DFT results

Within DFT-HSE06, tetragonal Al1 Ga1 K1 Se4 Tl1 (space group P-42c) is found to have a cell volume (Z = 2) of 429.3 Å³.

Within SCAN, Ir4HgGa3 (space group P4/mmm) is found to have a cell volume (8 atoms) of 114.8 Å³.

Within DFT-r2SCAN, tetragonal Ge2 Mo1 Zr2 (space group P4/mbm) is found to have a cell volume (Z = 2) of 178.6 Å³.

Within HSE12s, YAg2GaS4 (space group I-4) is found to have a cell volume (16 atoms) of 390.7 Å³.

tetragonal Cu2 Nb1 Pt1 (space group P4/mmm) was studied in DFT-PBEsol, where its cell volume (4 atoms) equals 56.50 Å³.

cubic In1 Ir2 Sc1 (space group Fm-3m) was studied in DFT-r2SCAN, where its cell volume (16 atoms) equals 264.2 Å³.

monoclinic ordered Mg1.5Zn0.5Hf2Co3 (space group Pm) was studied in DFT-r2SCAN, where its cell volume (14 atoms) equals 218.6 Å³ and its volume per atom equals 15.61 Å³.

tetragonal Ga4 P3 Sb1 (space group I-42m) was studied in DFT (LDA), where its cell volume equals 347.9 Å³, its number of formula units Z equals 2 and its volume per atom equals 21.74 Å³.

Within DFT-r2SCAN, Ti5Si4 (space group P41212) is found to have a cell volume (Z = 4) of 543.2 Å³ and a volume per atom of 15.09 Å³.

Within DFT-r2SCAN, tetragonal As2 F2 O1 Sr2 Ti2 (space group I4/mmm) is found to have a cell volume (18 atoms) of 318.2 Å³.

Within PBE+D3(BJ), rhombohedral Ag1 Au1 Cl2 O8 (space group R3m) is found to have a cell volume (hexagonal axes) of 767.8 Å³ and a number of formula units Z of 3.

EuZn2P2 (space group P-3m1) was studied in optB86b-vdW, where its cell volume equals 96.75 Å³, its number of atoms in the cell equals 5 and its volume per atom equals 19.35 Å³.

Within DFT (LDA), tetragonal In2 Ni1 (space group I4/mcm) is found to have a cell volume (12 atoms) of 209.9 Å³.

PdNi (space group R-3m) was studied in DFT-PBE, where its cell volume (hexagonal axes) equals 80.17 Å³ and its number of formula units Z equals 3.

Within MACE-MPA-0 (machine-learned potential), CuNb2O6 (space group P-1) (remark: not the ground state) is found to have a cell volume (Z = 1) of 117.4 Å³.

Within r2SCAN+rVV10, monoclinic K1 Ru1 S2 (space group C2/c) is found to have a cell volume of 371.5 Å³ and a number of atoms in the cell of 16.

Within r2SCAN+U, Rb2NaMnF6 (space group I4/mmm) is found to have a cell volume of 300.8 Å³ and a number of formula units Z of 2.

Within DFT-PBEsol, tetragonal B2 N4 P1 Sc3 (space group I-4m2) is found to have a cell volume of 236.0 Å³ and a number of atoms in the cell of 20.

Within DFT-r2SCAN, tetragonal C1 Si3 (space group P-4m2) is found to have a cell volume (Z = 1) of 58.80 Å³ and a volume per atom of 14.70 Å³.

Within PET-OMat-S (machine-learned potential), rhombohedral Ag1 N1 S3 (space group R3m) is found to have a cell volume (hexagonal axes) of 290.7 Å³ and a number of atoms in the cell of 15.

monoclinic Br2 Ge1 I1 (space group C2/m) was studied in r2SCAN+D3(BJ), where its cell volume (16 atoms) equals 613.3 Å³.

Pb5S4Se (space group I4/mmm) was studied in DFT-PBEsol, where its cell volume equals 524.0 Å³, its number of formula units Z equals 2 and its volume per atom equals 26.20 Å³.

Within DFT-PBEsol, Ru3OsAl4 (space group Im-3m) is found to have a cell volume of 212.1 Å³, a number of formula units Z of 2 and a volume per atom of 13.25 Å³.

Within vdW-DF-cx, aluminium antimonide (AlSb) is found to have a cell volume of 235.0 Å³ and a number of atoms in the cell of 8.

orthorhombic antimony sulfide bromide (SbSBr) (space group Pnma) was studied in DFT (LDA), where its cell volume (12 atoms) equals 291.2 Å³.

Within DFT-r2SCAN, tetragonal strontium aluminum niobate (Sr2AlNbO6) (space group I4/m) (remark: doubtful) is found to have a cell volume of 236.3 Å³, a number of atoms in the cell of 20 and a volume per atom of 11.82 Å³.

tetragonal B1 In2 La1 Os2 (space group P4/mmm) was studied in DFT-PBEsol, where its cell volume equals 110.4 Å³ and its number of formula units Z equals 1.

Within r2SCAN+D3(BJ), trigonal aurous iodide (AuI) (space group P-3m1) is found to have a cell volume of 122.7 Å³ and a number of formula units Z of 2.

cubic Pb1 Pd1 Ti1 (space group F-43m) was studied in DFT-PBEsol, where its cell volume equals 241.6 Å³, its number of atoms in the cell equals 12 and its volume per atom equals 20.13 Å³.

Ti2Ga (space group P63/mmc) was studied in DFT-r2SCAN, where its cell volume equals 95.78 Å³ and its number of atoms in the cell equals 6.

orthorhombic ordered Ta0.25Nb0.75Ru (space group Cmmm) was studied in PET-MAD-S 1.6 (machine-learned potential), where its cell volume (16 atoms) equals 253.6 Å³.

Within DFT-PBEsol, K2ScTlI6 (space group R3) is found to have a cell volume (hexagonal axes, 30 atoms) of 1290 Å³.